Al3PAs2 (space group P3m1) by PBEsol -> lowest ω_opt(Γ) (< 0 if imaginary) 65.07 1/cm, mean κ_lat (T = 300 K) 47.39 W/(m·K), lattice thermal conductivity κ⊥ (normal to c) at room temperature 52.44 W/(m·K), κL,c(300 K) 37.29 W/(m·K), isotopically pure lattice thermal conductivity κ_pure at room temperature, averaged over x, y and z 47.39 W/(m·K), mean electronic dielectric constant ε∞ 9.107
sodium-doped SnSe containing 40 mol% SnS, with a dopant concentration of 10^20.3 cm⁻³, grown at 600 °C and anion share 0.9 by HSE (33% exact exchange) defect energies in mass action -> log10 of the p-type carrier density in 1/cm³ 20.29, log10 of the solubility limit in cm⁻³ 19.95, solute supersaturation Δμ 0.148 eV
spinel cadmium indium oxide by r²SCAN -> mass density 6.93 g cm⁻³, energy above the convex hull of competing phases -17 meV atom⁻¹, cohesive energy of the solid 4.16 eV per atom; vs experimental value: density = 6.92 g/cm³ (spinel, powder)
niccolite (nickel monoarsenide) by PET-OMAD-S (machine-learned potential) -> elastic stiffness c44 53.20 GPa, Voigt-Reuss-Hill Poisson ratio ν_VRH 0.364, polycrystalline longitudinal sound velocity 5.019 km/s, transverse sound velocity vt of the polycrystalline aggregate 2.321 km/s, θD from the mean sound velocity 323.1 K
tetragonal Ta₃TiC₄ (space group P4/mmm) by PET-OMAD-S (machine-learned potential) -> bulk modulus B0 295 GPa
HgTiO3 (space group C2/m) by r2SCAN+D4 -> static εr 20.1
hexagonal SrZn₅ (space group P6/mmm) by PBE -> near-Fermi-level density of states (DOS, window half-width ≈ 0.2 eV) 0.374 states/eV per atom
cubic Cr₆GeSe (space group Pm3̄) by PBE -> E_form 0.06 eV per atom
TiNi6Al (space group P4/mmm) by PBEsol -> total magnetic moment per atom 0.00 Bohr magnetons per atom
orthorhombic CeZn₆Al₃ (space group Cmcm) by r²SCAN -> calculated energy band gap 0.00 eV
rhombohedral NiThI₆ (space group R3) by r2SCAN+rVV10 (remark: the magnetic order is undecided) -> site magnetic moment (max.) 1.45 Bohr magnetons, saturation magnetic polarisation Js 0.07 T, lowest energy among non-FM spin configurations, referenced to FM 0.0 meV per magnetic atom
orthorhombic KMn₄AsS₃ (space group Cmcm) by r²SCAN -> E_form -0.98 eV per atom
trigonal K₂Sb₂Al₂O₇ (space group P3̄m1) by r2SCAN+rVV10 -> calculated minimum vertical band gap 3.940 eV
rhombohedral KYO₂ (space group R3̄m) by G0W0 from r2SCAN -> calculated Eg,dir − Eg (G0W0, no excitonic effects) 0.07 eV
cubic dipotassium monosulfide (space group Fm3̄m), +1% strain applied along the [111] axis by PET-OMat-S (machine-learned potential) -> strain energy 0.230 meV atom⁻¹, uniaxial tensile stress (negative in compression) 0.206 GPa
ScGa3O6 (space group Pna21) by r²SCAN -> E_form -2.51 eV per atom